{"formula": "Zr2AuGa2", "sg": "P4/mbm", "xc": "r2SCAN", "volume [Å³ per atom]": 18.4}